Calculated properties

the Bethe-Salpeter equation (on r2SCAN's bands) predicts that cubic Cs$_6$HTe$_2$F (Fm$\bar{3}$m) has a Bethe-Salpeter binding energy E$_b$ of the first singlet exciton of 0.365 eV, a total oscillator strength of the first bright excitonic transition of 1.33 per nm³ and a ΔE$_{ST}$ of 141.5 meV. GGA-PBEsol predicts that cubic BAs (F-43m) (-1.5% biaxial strain in the (001) plane) has a direction-averaged hole mass m$_h$ (harmonic mean) of 0.228 m0, an energy relative to the unstrained structure of 6.230 meV/atom and an average of the two in-plane principal stresses (tension taken as positive) of -4.940 GPa. r2SCAN predicts that CdTe:As ([As] = 10^17.6 cm⁻³, growth temperature 500 °C, anion share 0.1) (remark: in holes, at the solubility limit) has a log₁₀(doping limit/cm⁻³) of 18.90. MACE-MPA-0+D3(BJ) (machine-learned potential) predicts that a two-dimensional crystal of orthorhombic PbO (layer count 2) has an energy of cleavage of 0.47 J m⁻². r2SCAN+rVV10 gives rhombohedral KPb (R$\bar{3}$m) a density of 5.35 g/cm³, a ΔE vs. competing phases of 221 meV/atom, an energy of cohesion of 2.14 eV per atom and a N(E$_F$) of 0.09 per eV per atom. HSE06 hybrid DFT predicts that cubic LiLaHfTiO$_6$ (F$\bar{4}$3m) has a calculated E$_g$^dir of 3.945 eV. r2SCAN+U+rVV10 gives Li13Cr5O18 (Fdd2) a density of 3.61 g/cm³. r2SCAN meta-GGA predicts that tetragonal YCo$_2$As$_2$ (I4/mmm) has a density of 7.55 g/cm³, an energy of cohesion of 4.57 eV per atom and a N(E$_F$) of 0.325 per eV per atom. PET-MAD-S 1.6 (machine-learned potential) predicts that a (100) slab of tetragonal La$_2$Sb (I4/mmm) (d$_{slab}$ = 4.7 Å) has a surface energy of 0.83 J m⁻². r2SCAN meta-GGA gives orthorhombic La$_2$CuSbS$_5$ (Ima2) a density of 5.31 g/cm³, a ΔE vs. competing phases of -2 meV/atom and an energy of cohesion of 4.77 eV per atom. r2SCAN meta-GGA gives hexagonal SrIn$_2$ (P6$_3$/mmc) a heat of formation of -0.62 eV per atom. r2SCAN meta-GGA gives a (001) slab of orthorhombic K$_7$AgSc$_8$Cl$_{16}$F$_{16}$ (Fmm2) a surface energy of 0.24 J m⁻². LAK gives tetragonal YGaN$_2$ (P$\bar{4}$m2) a Debye temperature from elastic constants of 370.1 K. r2SCAN+rVV10 predicts that trigonal Pa$_2$ZrO$_6$S (P$\bar{3}$m1) has a heat of formation of -3.53 eV per atom. an optimally tuned hybrid (PBE-based) predicts that PbPo(BO3)2 (R-3) has a tuned short-range exact-exchange admixture of 26.0 % and a spread of the WF selected for tuning of 0.95 Å². GGA-PBE predicts that hexagonal Mo$_2$CSi (P$\bar{6}$m2) has a V/N of 12.6 Å³ per atom. GGA-PBEsol predicts that orthorhombic ThRu (Cmcm) has a relative temperature coefficient of the electron-phonon resistivity, d(ln ρ)/dT, at 300 K of 0.35 % per K. r2SCAN+rVV10 predicts that orthorhombic TlBiCu$_2$O$_4$ (Imm2) has a density of 9.05 g/cm³, a ΔE vs. competing phases of 47 meV/atom and an energy of cohesion of 3.98 eV per atom. r2SCAN meta-GGA gives B2 MgLa (Pm-3m) a bulk resistivity at room temperature of 60.7 μΩ·cm. r2SCAN, of the electrons alone predicts that tetragonal LaBi$_2$O$_4$Br (P4/mmm) has a refractive index (RI) of 2.338 and an optical anisotropy Δn of 0.209. r2SCAN+rVV10 gives tetragonal ZnInAlTe$_4$ (I$\bar{4}$) a V/N of 32.1 Å³ per atom. In the lab, TiAl (phase not stated) at ambient pressure shows a resistivity of 48.5 μΩ cm (fused sample). GGA-PBEsol predicts that γ-TiAl (P4/mmm) (at 8 GPa) has a bulk resistivity at room temperature of 17.4 μΩ·cm. r2SCAN meta-GGA predicts that tetragonal BaPbTi$_2$O$_6$ (I4mm) has a density of 6.83 g/cm³, a ΔE vs. competing phases of 4 meV/atom and an energy of cohesion of 6.08 eV per atom. Experiment gives Te (P3121) a band gap of 0.33 eV (298 K). revPBE predicts that t-Te has a calculated E$_g$^dir of 0.360 eV. AM05 gives the (11-20) surface of In3Al2P5 (R3m) (6.1 Å film) (remark: doubtful: it includes the strain energy of another functional's geometry) a surface energy of 0.75 J m⁻². PBEsol with the coupling to phonons gives rhombohedral NaZr$_2$AsTe$_2$ (R$\bar{3}$m) a Sommerfeld coefficient of 5.88 mJ/(mol K²). r2SCAN+D4 predicts that triclinic CH$_3$SeCl$_3$ (P$\bar{1}$) has a density of 2.31 g/cm³ and a ΔE vs. competing phases of 113 meV/atom. GGA-PBE predicts that USiTe3 (R-3) has a highest magnetic moment on any atom of 2.57 μB, a magnetization of 0.00 T, a Fermi-level spin polarization magnitude of 0.0 % and an energy advantage of parallel spin alignment over the best alternative arrangement of 0.0 meV per magnetic atom. r2SCAN meta-GGA predicts that tetragonal ThNBr (P4/nmm) (spin polarisation off) has a heat of formation of -2.24 eV per atom. r2SCAN meta-GGA predicts that tetragonal Ba$_4$Zn$_5$As$_2$O$_6$ (I4/mmm) has a net magnetic moment μ of 0.00 Bohr magnetons per atom. r2SCAN+rVV10, averaged at 300 K predicts that ZnIn4SeS4 (R3m) has an average hole effective mass of 0.67 m0. When unstrained ZnS (2H, P63mc) is measured, the band gap is 3.91 eV (2 K, gap at Gamma). GW (G₀W₀@PBE) predicts that wurtzite ZnS (+2.25% equibiaxial strain in (0001)) has a calculated E$_g$^dir of 3.325 eV.